CdSc2Se4 [I-4]
functional: PBEsol
atomic volume: 28.6 Å³ per atom

w-BN, external pressure of 4 GPa
functional: PBEsol
elastic tensor component C33: 1084 GPa
elastic tensor component C44: 337.5 GPa
ν_VRH: 0.129
vL (polycrystal): 16.21 km/s
speed of sound (shear waves, polycrystal): 10.59 km/s
θD from the mean sound velocity: 1920 K
experiment: BN (cubic, F-43m) at ambient pressure: Poisson's ratio 0.12 (polycrystal, 298 K); BN (w-BN (wurtzite), P63mc) at ambient pressure: Debye temperature 1460 K; BN (wurtzite, P63mc) at ambient pressure: longitudinal speed of sound 16000 m/s (orientational average, inelastic X-ray scattering), transverse speed of sound 11450 m/s (orientational average, inelastic X-ray scattering)

B2 IrAl [Pm-3m]
functional: PBEsol
ρel-ph (T = 300 K, lowest-resistivity direction): 3.39 μΩ-cm
ratio of the largest to the smallest principal resistivity: 1.00
ρph(77 K) from Ziman's resistivity formula: 0.52 μΩ-cm
temperature coefficient of the phonon-limited resistivity at 300 K: 0.38 % per K
τ_Drude(300 K): 74.8 fs
plasma frequency (PBEsol): 4.39 eV

Hf2GeAs3 [P-4m2]
functional: PBEsol with the coupling to phonons
Sommerfeld coefficient: 6.76 mJ/(mol K²)

layered LiRhO2 [R-3m], +0.8% uniaxial strain along [11-20]
functional: PET-OMat-S (machine-learned potential)
minimum optical phonon frequency ω_min at the Γ point (imaginary modes negative): 125.0 cm⁻¹

Li2RhAl [F-43m]
functional: r2SCAN
mass density: 4.51 g/cm3
E_hull (compound itself excluded from the hull): 99 meV atom⁻¹
crystal binding energy relative to isolated atoms: 3.53 eV per atom
electronic density of states at the Fermi level N(EF): 0.31 per eV per atom

K2MgZnF6 [Fm-3m]
functional: PBEsol
Hill-averaged shear modulus GH: 41.06 GPa
isotropic Young's modulus in the Voigt–Reuss–Hill (VRH) scheme: 104.7 GPa
highest Gamma-point phonon wavenumber of the calculated cell: 516.9 cm⁻¹
alloy formation enthalpy from the Pm-3m parent compounds KZnF3 and KMgF3: 1.336 meV atom⁻¹
ν_VRH: 0.274
vL (polycrystal): 6.056 km/s

KTlCr2F6 [Fm-3m], under biaxial strain of +3% in the (001) plane
functional: MACE-MPA-0 (machine-learned potential)
remark: doubtful: this method may have relaxed the cell to another structure than the given one
strain energy per atom: -18.35 meV atom⁻¹
average in-plane stress (tensile positive): 0.035 GPa

MnSnO3(OH) [Cc]
functional: r2SCAN+rVV10
energy advantage of parallel spin alignment over the best alternative arrangement: -12 meV per magnetic atom

K4MgI6 [Im-3m]
functional: r2SCAN+rVV10
theoretical direct gap Eg^dir: 4.17 eV

In2SeS, atomically thin sheet, two monolayers stacked with a 180° twist, selenium over hollow sites
functional: PET-OMat-S+D3(BJ) (machine-learned potential)
interlayer binding energy Eb of the two sheets: 0.295 J/m2

InGaS2 [P6_3mc], +1.5% biaxial strain in the (0001) plane
functional: HSE06
theoretical largest Eg near the Fermi energy: 1.593 eV
theoretical E_gap (HOMO-LUMO): 1.593 eV